DFT results

DFT (r2SCAN) run on Sr2Pd4Ga3Ge [P-4m2] finished: small-sphere absorption in water over the 400–700 nm range = 35 μm²/μm³, small-sphere absorption in water over the 700–1350 nm range = 3.5 μm²/μm³
DFT (r2SCAN) run on Zr3Si [Pnma] finished: small-sphere absorption in water over the 400–700 nm range = 15 μm²/μm³, small-sphere absorption in water over the 700–1350 nm range = 4.9 μm²/μm³
DFT (r2SCAN) run on Ba3Au2Zn [P4/mmm] finished: small-sphere absorption in water over the 400–700 nm range = 41 μm²/μm³, small-sphere absorption in water over the 700–1350 nm range = 11 μm²/μm³
DFT (r2SCAN) run on NiPdGa [Cm] finished: small-sphere absorption in water over the 400–700 nm range = 19 μm²/μm³, small-sphere absorption in water over the 700–1350 nm range = 4.5 μm²/μm³
DFT (r2SCAN) run on Ti8ZnC4 [C2/m] finished: small-sphere absorption in water over the 400–700 nm range = 14 μm²/μm³, small-sphere absorption in water over the 700–1350 nm range = 6.7 μm²/μm³
DFT (r2SCAN) run on CaMgCu2Si2 [P-3m1] finished: small-sphere absorption in water over the 400–700 nm range = 15 μm²/μm³, small-sphere absorption in water over the 700–1350 nm range = 9.5 μm²/μm³
r2SCAN+rVV10 run on BaGaAs [C2/m] finished: small-sphere absorption in water over the 400–700 nm range = 10 μm²/μm³, small-sphere absorption in water over the 700–1350 nm range = 4.1 μm²/μm³
DFT (r2SCAN) run on Fe6ZnInN2 [R-3m] finished: small-sphere absorption in water over the 400–700 nm range = 13 μm²/μm³, small-sphere absorption in water over the 700–1350 nm range = 6.0 μm²/μm³
DFT (r2SCAN) run on NdMn2Si2 [I4/mmm] finished: small-sphere absorption in water over the 400–700 nm range = 12 μm²/μm³, small-sphere absorption in water over the 700–1350 nm range = 4.6 μm²/μm³
DFT (r2SCAN) run on Sr4Zn6F19 [I23] finished: small-sphere absorption in water over the 400–700 nm range = 0.95 μm²/μm³, small-sphere absorption in water over the 700–1350 nm range = 9.6 μm²/μm³
DFT (r2SCAN) run on ThCr2Si2-type SrCo2Si2 finished: small-sphere absorption in water over the 400–700 nm range = 17 μm²/μm³, small-sphere absorption in water over the 700–1350 nm range = 8.0 μm²/μm³
DFT (r2SCAN) run on Sr2PdGa2 [C2/m] finished: small-sphere absorption in water over the 400–700 nm range = 31 μm²/μm³, small-sphere absorption in water over the 700–1350 nm range = 5.6 μm²/μm³
DFT (r2SCAN) run on Ti4NiC2 [Cmcm] finished: small-sphere absorption in water over the 400–700 nm range = 13 μm²/μm³, small-sphere absorption in water over the 700–1350 nm range = 5.8 μm²/μm³
DFT (r2SCAN) run on LaCo3Si2 [Imma] finished: small-sphere absorption in water over the 400–700 nm range = 16 μm²/μm³, small-sphere absorption in water over the 700–1350 nm range = 5.0 μm²/μm³
DFT (r2SCAN) run on VCr5Ge2 [P-4m2] finished: small-sphere absorption in water over the 400–700 nm range = 8.8 μm²/μm³, small-sphere absorption in water over the 700–1350 nm range = 2.6 μm²/μm³
DFT (r2SCAN) run on La2Ni4AgSi3 [P-4m2] finished: small-sphere absorption in water over the 400–700 nm range = 20 μm²/μm³, small-sphere absorption in water over the 700–1350 nm range = 7.3 μm²/μm³
DFT (r2SCAN) run on YMgAu4 [C2/m] finished: small-sphere absorption in water over the 400–700 nm range = 24 μm²/μm³, small-sphere absorption in water over the 700–1350 nm range = 6.3 μm²/μm³
DFT (r2SCAN) run on Sr2AgAl7 [P-4m2] finished: small-sphere absorption in water over the 400–700 nm range = 11 μm²/μm³, small-sphere absorption in water over the 700–1350 nm range = 5.1 μm²/μm³
DFT (r2SCAN) run on Sr5Ge5Si2 [C2/m] finished: small-sphere absorption in water over the 400–700 nm range = 15 μm²/μm³, small-sphere absorption in water over the 700–1350 nm range = 9.4 μm²/μm³
DFT (r2SCAN) run on Sc2PdIn [P4/mmm] finished: small-sphere absorption in water over the 400–700 nm range = 20 μm²/μm³, small-sphere absorption in water over the 700–1350 nm range = 9.3 μm²/μm³
DFT (r2SCAN) run on Ti3Au2Ga [P4/mmm] finished: small-sphere absorption in water over the 400–700 nm range = 17 μm²/μm³, small-sphere absorption in water over the 700–1350 nm range = 6.5 μm²/μm³
DFT (r2SCAN) run on Mg4NiRh [I422] finished: small-sphere absorption in water over the 400–700 nm range = 20 μm²/μm³, small-sphere absorption in water over the 700–1350 nm range = 6.5 μm²/μm³
DFT (r2SCAN) run on YbPtSi [Pnma] finished: small-sphere absorption in water over the 400–700 nm range = 21 μm²/μm³, small-sphere absorption in water over the 700–1350 nm range = 6.6 μm²/μm³
DFT (r2SCAN) run on MgZr3 [I4/mmm] finished: small-sphere absorption in water over the 400–700 nm range = 14 μm²/μm³, small-sphere absorption in water over the 700–1350 nm range = 4.0 μm²/μm³